Calculated properties

LiFe2NbO6 (lithium iron niobium oxide) in Fdd2, no. 43
functional: r2SCAN+U
magnetic moment per atom: 0.0 μ_B/atom

Th3PbC (thorium lead carbide) in Pm-3m, no. 221
functional: DFT (PBEsol)
magnetic moment per atom: 0.0 μ_B/atom

Sc2MnRh5B2 (scandium manganese rhodium boride) in P4/mbm, no. 127
functional: DFT (PBE)
magnetic moment per atom: 0.0 μ_B/atom

V3SeI7 in P3m1, no. 156
functional: r2SCAN+rVV10
magnetic moment per atom: 0.5 μ_B/atom

YCuO2 in P4/nmm
functional: r2SCAN meta-GGA
magnetic moment per atom: 0.0 μ_B/atom

KNaS (potassium sodium sulfide) in P4/nmm, no. 129
functional: r2SCAN meta-GGA
magnetic moment per atom: 0.0 μ_B/atom

RbICl in I4/mmm, no. 139
functional: r2SCAN+rVV10
magnetic moment per atom: 0.0 μ_B/atom

Mn(BF4)F in Cmc21, no. 36
functional: r2SCAN+U+rVV10
magnetic moment per atom: 0.0 μ_B/atom

zirconium chloride in Imma, no. 74
functional: r2SCAN+D4
magnetic moment per atom: 0.0 μ_B/atom

Ba3Ho4O9 in R3
functional: r2SCAN meta-GGA
remark: 4f moments left out
magnetic moment per atom: 0.0 μ_B/atom

NiPtInSb (nickel platinum indium antimonide) in P3m1, no. 156
functional: r2SCAN meta-GGA
magnetic moment per atom: 0.0 μ_B/atom

rubidium hexafluorotitanate(IV) in P-3m1, no. 164
functional: r2SCAN+U
magnetic moment per atom: 0.0 μ_B/atom

MnVO3 (manganese vanadium oxide) in Cc, no. 9
functional: r2SCAN+rVV10
magnetic moment per atom: 0.0 μ_B/atom

CaYSe2 (calcium yttrium selenide) in R-3m, no. 166
functional: r2SCAN meta-GGA
magnetic moment per atom: 0.0 μ_B/atom

MgIn2Po4 in I-42m, no. 121
functional: r2SCAN+rVV10
magnetic moment per atom: 0.0 μ_B/atom

Bi4Po3 in R-3m
functional: optB86b-vdW
magnetic moment per atom: 0.0 μ_B/atom

Cs5BiCrO3 (cesium bismuth chromium oxide) in P21/m, no. 11
functional: r2SCAN meta-GGA
magnetic moment per atom: 0.0 μ_B/atom

ZrGeTe in Cmcm
functional: DFT (PBE)
magnetic moment per atom: 0.0 μ_B/atom

Na5TaO5 in C2/c
functional: r2SCAN meta-GGA
magnetic moment per atom: 0.0 μ_B/atom

PdPt2Cl6 (palladium platinum chloride) in P-1, no. 2
functional: r2SCAN+rVV10
magnetic moment per atom: 0.0 μ_B/atom

Na3Al3(PO4)4 in P-1, no. 2
functional: r2SCAN meta-GGA
magnetic moment per atom: 0.0 μ_B/atom

Pb2HfO4 (lead hafnium oxide) in Fmm2, no. 42
functional: DFT-LDA
magnetic moment per atom: 0.0 μ_B/atom

MgZnSe2 (magnesium zinc selenide) in Pmc21, no. 26
functional: r2SCAN meta-GGA
magnetic moment per atom: 0.0 μ_B/atom

Ti2Al3C4 (titanium aluminum carbide) in P63/mmc, no. 194
functional: DFT (PBE)
magnetic moment per atom: 0.0 μ_B/atom

cesium trichlorocobaltate(II) in P63/mmc, no. 194
functional: r2SCAN+rVV10
remark: the magnetic order is undecided
magnetic moment per atom: 0.0 μ_B/atom

Li6Mn2O5 (lithium manganese oxide) in C2, no. 5
functional: r2SCAN meta-GGA
magnetic moment per atom: 0.0 μ_B/atom

Mn3O2F2 in C2/m, no. 12
functional: r2SCAN+U
remark: the magnetic order is undecided
magnetic moment per atom: 0.7 μ_B/atom

LaPtSi3 (lanthanum platinum silicide) in I4mm, no. 107
functional: DFT (PBE)
magnetic moment per atom: 0.0 μ_B/atom

PbLu2O4 (lead lutetium oxide) in Cmcm, no. 63
functional: DFT (PBE)
magnetic moment per atom: 0.0 μ_B/atom

LaMnCuGe2 (lanthanum manganese copper germanide) in P4/nmm, no. 129
functional: r2SCAN meta-GGA
magnetic moment per atom: 0.0 μ_B/atom

rubidium tetrafluoroaurate(III) in I4/mcm, no. 140
functional: r2SCAN meta-GGA
magnetic moment per atom: 0.0 μ_B/atom

Gd3Pd2P4 (gadolinium palladium phosphide) in R-3m, no. 166
functional: r2SCAN meta-GGA
magnetic moment per atom: 0.0 μ_B/atom